DFT results

rhombohedral manganese orthotellurate (Mn<sub>3</sub>TeO<sub>6</sub>) in R-3 by r2SCAN → unit cell volume (hexagonal axes) 725.9 Å³, number of atoms in the cell 60
monoclinic Sn<sub>2</sub>AuCuCa in Cm by PBEsol → unit cell volume 224.2 Å³, number of atoms in the cell 10, volume per atom 22.42 Å³
monoclinic Pr<sub>2</sub>Te<sub>4</sub>O<sub>11</sub> in C2/c by SCAN → unit-cell volume 1055 Å³, number of formula units Z 4
rhombohedral Sb2Te3 in R-3m by r²SCAN+rVV10 → unit-cell volume (hexagonal axes, 15 atoms) 492.6 Å³, volume per atom 32.84 Å³
SiGe in P-6m2 by PET-OMat-S (machine-learned potential) → cell volume V 175.6 Å³, number of formula units Z 4
orthorhombic Sn<sub>2</sub>PbSe<sub>3</sub> in Immm by r2SCAN → unit cell volume 335.6 Å³, number of formula units Z 2
trigonal PbSr<sub>2</sub>S<sub>3</sub> in P-3m1 by r²SCAN+D3(BJ) → conventional cell volume 161.8 Å³, number of formula units Z 1
orthorhombic Zn<sub>2</sub>Hg<sub>2</sub>CdSe<sub>5</sub> in Imm2 by r²SCAN+rVV10 → volume of the conventional unit cell 521.9 Å³, number of atoms in the cell 20